Simulation summary

PdYbH3 (Pm-3m, No. 221) | DFT-r2SCAN | Cv (T = 50 K): 27.5 J/(mol K) | Cv (T = 100 K): 43.0 J/(mol K) | Cv (T = 200 K): 60.5 J/(mol K) | Cv (T = 298 K): 76.5 J/(mol K) | Cv (T = 600 K): 104.5 J/(mol K) | Cv (T = 1000 K): 116.0 J/(mol K)